AK13 predicts that zirconium orthogermanate (ZrGeO₄) [I4̄m2, No. 119] has an average high-frequency dielectric constant of 3.983, a direction-averaged n(0) of 1.996 and a birefringence (ne − no) of 0.024. PBEsol predicts that rubidium hexafluorotantalate(V) (RbTaF₆) [Fm3̄m, No. 225] has an average high-frequency dielectric constant of 1.722, a direction-averaged n(0) of 1.312, a birefringence (ne − no) of 0.000 and a lowest zone-center optical phonon frequency (negative if imaginary) of 19.94 cm^-1. r²SCAN predicts that Ba2CaS3 [P-3m1] has an average high-frequency dielectric constant of 4.519, a direction-averaged n(0) of 2.126 and a birefringence (ne − no) of 0.013. r2SCAN+D3(BJ)-ATM gives strontium tin oxide (Sr₂Sn₃O₈) [C2/m, No. 12] an average high-frequency dielectric constant of 3.412 and a direction-averaged n(0) of 1.847. PBEsol predicts that BaSrLaTaO₆ [R3, No. 146] has an average high-frequency dielectric constant of 4.596, a direction-averaged n(0) of 2.144 and a birefringence (ne − no) of -0.032. PBEsol gives rubidium aluminum phosphide (RbAlP) [C2/m, No. 12] (remark: doubtful) an average high-frequency dielectric constant of 8.026 and a direction-averaged n(0) of 2.833. HLE16 gives Ca4AsSbO [I4mm] an average high-frequency dielectric constant of 7.377 and a direction-averaged n(0) of 2.716. PBEsol gives ordered Cs₀.₂₅Rb₀.₇₅Te [Pm, No. 6] (remark: doubtful) an average high-frequency dielectric constant of 6.548 and a direction-averaged n(0) of 2.559. r²SCAN predicts that Mg₂Si₂P₃Sb [C2, No. 5] (lattice fixed to that of Mg₂Si₂P₃As) (remark: doubtful) has an average high-frequency dielectric constant of 8.779 and a direction-averaged n(0) of 2.963. SOGGA predicts that CaSnN2 [I-42d] (remark: doubtful) has an average high-frequency dielectric constant of 6.521 and a direction-averaged n(0) of 2.554. PBEsol predicts that titanite-type CaGe₂O₅ [C2/c, No. 15] has an average high-frequency dielectric constant of 3.886 and a direction-averaged n(0) of 1.971. PBEsol gives Te3SeO8 [C2] an average high-frequency dielectric constant of 5.825 and a direction-averaged n(0) of 2.414. r2SCAN+D4 predicts that cesium strontium bismuth bromide (CsSrBiBr₆) [P312, No. 149] has an average high-frequency dielectric constant of 2.892, a direction-averaged n(0) of 1.701 and a birefringence (ne − no) of -0.093. r²SCAN predicts that MgGaAsO [Pca2₁, No. 29] has an average high-frequency dielectric constant of 7.298 and a direction-averaged n(0) of 2.701. r²SCAN gives tristrontium tungstate (Sr₃WO₆) [C2/m, No. 12] an average high-frequency dielectric constant of 3.922 and a direction-averaged n(0) of 1.980. r²SCAN gives cesium gold telluride (CsAuTe₃) [C2/c, No. 15] (remark: doubtful) an average high-frequency dielectric constant of 8.802 and a direction-averaged n(0) of 2.967.